DFT results

When V₂Mo₂C₃ (space group C2/m) is calculated with DFT (r2SCAN) (remark: metallic, and in good metals electrons carry most of the heat), the Pugh ratio (K/G) is 1.53, the compressional wave velocity is 8.01 km s⁻¹, the transverse speed of sound is 4.73 km s⁻¹, the mean sound speed is 5.24 km s⁻¹, the Debye temperature is 711 K and the minimum lattice thermal conductivity is 2.0 W/(m K).
We ran DFT (r2SCAN) on Ir₅B₄ (space group P6₃/mmc) (remark: metallic, and in good metals electrons carry most of the heat) and found that its Pugh ratio (K/G) is 3.01, its compressional wave velocity is 5.24 km s⁻¹, its transverse speed of sound is 2.51 km s⁻¹, its mean sound speed is 2.82 km s⁻¹, its Debye temperature is 377 K and its minimum lattice thermal conductivity is 1.1 W/(m K).